| Compound | Symmetry | System | Method | Remark | Energy ħω_pl of the lowest plasma resonance (highest-conductivity or mean polarisation) [eV] |
|---|---|---|---|---|---|
| tetragonal P2Ru2Y | I4/mmm, tetragonal | wavelength: 633, thickness: 10 | PBEsol, for the best-conducting or the mean polarisation | - | 20.01 |
| hexagonal GePt | P6_3/mmc, hexagonal | - | r²SCAN, for the best-conducting or the mean polarisation | above a zero of ε1 at 3.71 eV that is too damped to count | 17.76 |
| tetragonal BaBiSb2 | P4/mmm, tetragonal | - | r²SCAN+rVV10, for the best-conducting or the mean polarisation | - | 12.41 |
| trigonal Ag2Br6Ir | P-31m, trigonal | - | r²SCAN, for the best-conducting or the mean polarisation | - | 0.90 |
| NaSrHg2 | Fm-3m | wavelength: 800, thickness: 10 | PBEsol, for the best-conducting or the mean polarisation | above a zero of ε1 at 2.72 eV that is too damped to count | 6.36 |
| trigonal Br9Sb2 | P-3m1, trigonal | - | r²SCAN+rVV10, for the best-conducting or the mean polarisation | - | 13.80 |
| cubic Rh7Ti | Fm-3m, cubic | wavelength: 800, thickness: 10 | PBEsol, for the best-conducting or the mean polarisation | - | 9.19 |
| tetragonal Mo4Nb5Pd | P4/mmm, tetragonal | wavelength: 633, thickness: 10 | r²SCAN, for the best-conducting or the mean polarisation | - | 11.19 |
| hexagonal NbPbSe2 | P-6m2, hexagonal | - | r²SCAN, for the best-conducting or the mean polarisation | - | 7.49 |
| NaTl2Bi | Fm-3m | wavelength: 300, thickness: 10 | PBEsol, for the best-conducting or the mean polarisation | above a zero of ε1 at 0.23 eV that is too damped to count | 10.51 |
| orthorhombic B3HfTa | Cmcm, orthorhombic | - | r²SCAN, for the best-conducting or the mean polarisation | above a zero of ε1 at 1.64 eV that is too damped to count | 23.02 |
| tetragonal HgInMg | P4mm, tetragonal | wavelength: 250, thickness: 10 | PBEsol, for the best-conducting or the mean polarisation | - | 9.86 |
| Ba2MgOsO6 | Fm-3m | - | r²SCAN, for the best-conducting or the mean polarisation | - | 0.83 |
| orthorhombic LuTe3 | Cmcm, orthorhombic | - | r²SCAN+rVV10, for the best-conducting or the mean polarisation | - | 16.97 |
| Y2C | Fd-3m | - | r²SCAN+rVV10, for the best-conducting or the mean polarisation | - | 12.67 |
| cubic NiSiTe | F-43m, cubic | - | r²SCAN, for the best-conducting or the mean polarisation | - | 18.45 |
| tetragonal BaCu2Ge2 | I4/mmm, tetragonal | - | r²SCAN, for the best-conducting or the mean polarisation | - | 10.57 |